Task: estimate the r2SCAN with HSE06 band edges result for arsenic incorporated on the silicon sublattice in γ-silicon nitride (site 8a at 0.12 0.12 0.12, in the growth that favours it most) (remark: further charges may be stable).
Answer: defect formation energy at mid-gap 2.92 eV

Q: What does PBEsol+DMFT give for Ba4CuAgAu2O8 (I4/mmm) (at 7.5 GPa)?
A: The calculated band gap is 0.00 eV.

Task: estimate the CHGNet 0.3.0 (machine-learned potential) result for Ni2Ga (I4/mcm) (at 8 GPa).
Answer: lowest optical phonon frequency at Γ (imaginary shown as negative) -98.89 cm-1

Q: What does MACE-MPA-0 (machine-learned potential) give for TiZn2Al5 (C2/m) (remark: doubtful)?
A: The mean atomic volume is 15.3 Å3/atom.

Task: estimate the DD-RSH-CAM result for magnesium incorporated on the gallium sublattice in β-GaAlO3 (remark: further charges may be stable).
Answer: no-phonon line energy for electron trapping by the defect in charge state 0 4.61 eV, relaxation energy for electron capture in charge state 0 1.63 eV, average vibrational quantum for electron capture by a centre of charge 0 68 meV, S (Huang–Rhys, lower bound) for e⁻ capture at q = 0 23.8, classical activation energy for non-radiative electron capture by a centre of charge 0 1.37 eV and PL peak position for radiative electron capture by the 0 charge state 2.99 eV

Q: What does r²SCAN give for Zr6Ir7Al16 (Fm-3m)?
A: The partial DOS of Zr 4d states at EF per eV and Zr atom is 0.65, the partial DOS of Ir 5d states at EF per eV and Ir atom is 0.25 and the partial DOS of Al 3p states at EF per eV and Al atom is 0.17.

Q: What does MVS give for Zn2Hg2SeTe3 (P3m1)?
A: The orientationally averaged effective hole mass (harmonic average) is 0.349 m_e.

Q: What does HSE06 give for ordered Ga0.25Al0.75Sb (P-43m)?
A: The calculated minimum direct band gap is 1.33 eV and the calculated band gap with SOC is 0.87 eV.

Q: What does r2SCAN with HSE06 band edges give for zinc on the tantalum site in orthorhombic zinc tantalate (site 4c at 0 0.78 0.25) (remark: further charges may be stable)?
A: The (3-/2-) level relative to the valence band maximum is 0.99 eV and the (3-/2-) level's depth below the conduction band minimum is 3.66 eV.

Q: What does r²SCAN give for Zr3Ti2Ni3 (P6_3/mcm)?
A: The slope of ln(magnetic moment) vs. ln(volume) is 2.71 and the bulk modulus B is 135 GPa.

Q: What does HSE06 + spin-orbit coupling give for YP7 (P2_1/c)?
A: The Seebeck coefficient α at 600 K without doping is -50 uV/K and the Seebeck coefficient α at 900 K without doping is -113 uV/K.

Q: What does r²SCAN give for LaYGe2 (Pmc2_1)?
A: The Vzz(La) is -4.95 ×10²¹ V/m², the EFG asymmetry parameter η at the La site is 0.90, the abs(CQ) for La is 24.6 MHz, the frequency of the uppermost La NQR line is 4.82 MHz, the Vzz(Y) is 1.70 ×10²¹ V/m² and the EFG asymmetry parameter η at the Y site is 0.30.

Q: What does RPBE give for Mn2ZnAs2 (P-3m1)?
A: The formation energy is -0.03 eV atom⁻¹.

Task: estimate the r2SCAN+rVV10 result for K2Dy2NpSe6 (C2/m).
Answer: ⟨q_Bader⟩(K) 0.82 e, ⟨q_Bader⟩(Dy) 1.89 e, ⟨q_Bader⟩(Np) 1.92 e and ⟨q_Bader⟩(Se) -1.22 e

Task: estimate the a photodiode's simulation (drift-diffusion, with HSE06's gap and AMSET on r2SCAN's bands) result for InAl2P3 (Cc).
Answer: photodetector bandwidth 19.43 GHz, bandwidth × quantum efficiency 19.43 GHz, photodiode saturation current density 1693.7 A/cm² and quantum efficiency η at λ = 213 nm 100 %

Q: What does GFN1-xTB (tight binding) give for Ti3N (R-3c)?
A: The lowest optical phonon frequency at Γ (imaginary shown as negative) is 160.7 cm-1.

Task: estimate the r2SCAN+rVV10 shifted to the HSE06 gap result for Ga4SnSb2Se (I-42m).
Answer: calculated onset–gap separation (E_onset − E_gap) 0.16 eV, absorption threshold for vertical transitions at α = 10 μm⁻¹ 1.85 eV, direct optical absorption coefficient α at λ = 589 nm 39 per μm and ideal solar cell efficiency for a 0.5 μm thick absorber with direct absorption only 19.7 %

Q: What does N12 give for MgHgTe2 (I-42d)?
A: The electron effective mass is 0.08 m_e.

Task: estimate the PET-OMat-S (machine-learned potential) result for Sr2ZnAgP2 (P-6m2).
Answer: lowest optical phonon frequency at Γ (imaginary shown as negative) 62.96 cm-1

Q: What does r²SCAN give for Ru2HfIn (P4/mmm)?
A: The interband ε2 at 3 eV is 17 and the interband ε2 at 5 eV is 14.

Task: estimate the r²SCAN result for La2AuGa (Amm2).
Answer: net spin moment with SOC 0.06 μB per formula unit

Task: estimate the r2SCAN+U and HSE06 result for CaY3Ti4O12 (P1) (remark: signs depend on the cell's orientation).
Answer: piezoelectric charge constant (d21) -0.6 pC/N, piezoelectric charge constant (d22) 0.9 pC/N, piezoelectric charge constant (d23) -0.8 pC/N, piezoelectric charge constant (d24) -0.5 pC/N, piezoelectric charge constant (d25) 0.5 pC/N and piezoelectric charge constant (d26) -2.4 pC/N

Task: estimate the r2SCAN+U+rVV10 result for C2H6MnO6S (Fddd).
Answer: largest sphere-integrated spin magnetic moment 4.28 μ_B and min E(other magnetic orders) − min E(altermagnetic orders) -1.0 meV per magnetic atom

Q: What does r²SCAN give for Na4Au2BiP (Amm2)?
A: The electron m* (∥ a) is 0.081 m_e, the me* along b is 0.51 m_e and the electron effective mass along c is 0.64 m_e.